First-principles data

Formula & Symmetry & Case & Method & Mean surface energy γ [J m⁻²] & Mean direction-averaged surface stress (tensile positive) [N/m] \\
\hline
Al$_{8}$Cu$_{4}$Er & I4/mmm & (100) surface, ErAl$_{4}$ termination above Al and, on the other side, Al termination above Al and 4 Cu & r²SCAN & 1.10 & 2.4 \\
Ni$_{3}$Sn$_{4}$ & C2/m & (100) surface, half a plane of Sn termination above Ni and, on the other side, half a plane of Sn termination above Sn and Ni & r²SCAN & 1.16 & 0.7 \\
Remeika phase La$_{3}$Rh$_{4}$Sn$_{13}$ & - & (111) surface, 3 Sn termination above La$_{3}$Rh$_{4}$ and, on the other side, 3 Sn termination above Sn & r²SCAN & 0.96 & 0.6 \\
PdS$_{2}$V & P$\bar{6}$m2 & (10$\bar{1}$1) surface, Pd termination above S and, on the other side, V termination above S & r²SCAN & 1.11 & 1.1 \\
ordered ZrSb$_{0.25}$As$_{0.25}$P$_{0.5}$ & P$\bar{6}$m2 & (10$\bar{1}$0) surface, Sb (out of Zr$_{2}$Sb) termination above 2 Zr (out of Zr$_{2}$As) and 2 P and, on the other side, As (out of Zr$_{2}$As) termination above 2 Zr (out of Zr$_{2}$Sb) and 2 P & r²SCAN & 1.31 & 1.3 \\
In$_{4}$MgMnSe$_{8}$ & R3m & (10$\bar{1}$1) surface, In termination above Mg and, on the other side, In termination above 4 Se & r²SCAN+rVV10 & 0.61 & 0.6 \\
MnSn$_{4}$Te$_{5}$ & I4 & (130) surface, Te termination above MnSn$_{4}$Te$_{3}$ & r²SCAN+rVV10 & 0.35 & -0.2 \\
CoRu$_{7}$ & P$\bar{6}$m2 & (10$\bar{1}$1) surface, 2 Ru termination above 2 Ru and CoRu and, on the other side, 2 Ru termination above CoRu & r²SCAN & 3.20 & 3.6 \\